Simulation summary

Q: What does r2SCAN give for Sr5In in C2/m?
A: The bulk modulus is 15 GPa.

Task: estimate the r2SCAN+U result for K2NpTaO6 in Fm-3m.
Answer: energy above hull 35 meV/atom and density 6.93 g/cm³

Task: estimate the HSE06 result for VMoNi4 in Pmmm ((1,1) superlattice).
Answer: density of states within about 0.4 eV of the Fermi level 0.520 states/eV per atom, shear modulus (Hill average) 96.27 GPa, Young's modulus (Hill average) 255.6 GPa, Poisson's ratio (Hill average) 0.328, longitudinal speed of sound in a polycrystal 6.384 km/s and transverse speed of sound in a polycrystal 3.232 km/s

Q: What does r2SCAN+rVV10 give for Mg4MnTe4S in I-4?
A: The magnetic moment is 0.00 μB/atom.

Q: What does PET-OMAD-S (machine-learned potential) give for Hf3Zr3PdSb2 in P-62m (remark: without LO-TO splitting)?
A: The highest zone-center phonon is 196 cm-1.

Q: What does r2SCAN+D3(BJ)-ATM give for Y2TiPd9 in P4/mmm?
A: The density of states within about 0.4 eV of the Fermi level is 0.429 states/eV per atom.

Q: What does r2SCAN give for Mg5Pd6Si in Cmmm (remark: metallic, and in good metals electrons carry most of the heat)?
A: The bulk over shear modulus is 3.49, the longitudinal sound speed is 4.62 km/s, the transverse sound speed is 2.11 km/s, the mean sound speed is 2.37 km/s, the Debye temperature is 285 K and the minimum lattice thermal conductivity is 0.80 W/(m K).

Q: What does r2SCAN+rVV10 give for CdZnSe2 in Pmn21 (remark: without LO-TO splitting)?
A: The highest zone-center phonon is 217 cm-1.

Task: estimate the r2SCAN+rVV10 result for C4H5BrClN3 in P-1 (under 1.5 GPa pressure) (remark: doubtful).
Answer: hole mass (harmonic mean over directions) 1.359 m_e

Q: What does HSE06 give for GdMn2O5 in Pbam?
A: The calculated least direct gap is 3.13 eV.

Q: What does r2SCAN give for In3Ga2Sn3 in Immm?
A: The nearest neighbours (Ga–Sn) is 3.04 Å, the nearest neighbours (In–Ga) is 3.06 Å, the nearest neighbours (In–In) is 3.27 Å and the nearest neighbours (In–Sn) is 3.33 Å.

Q: What does r2SCAN + spin-orbit coupling give for conduction electrons in ordered Ba0.5Sr1.5Si in Pmc21 (remark: The undoped crystal's own electrons and holes change the coefficient by 10 μV/K or more up to 10¹⁸ per cm³ at 600 K and up to 10¹⁹ at 900 K, and the second set's often at heavier doping and lower temperature too. Those values hang on the gap, and on giving electrons and holes the same relaxation time. r2SCAN usually makes a gap too narrow. HSE06 gives these bands a gap of 0.56 eV)?
A: The highest power factor over relaxation time (with a coefficient of at least 100 microvolt per K, 300 K) is 2.5 ×10¹⁰ W/(m K² s), the highest power factor over relaxation time (with a coefficient of at least 100 microvolt per K, 600 K) is 6.6 ×10¹⁰ W/(m K² s) and the highest power factor over relaxation time (with a coefficient of at least 100 microvolt per K, 900 K) is 16 ×10¹⁰ W/(m K² s).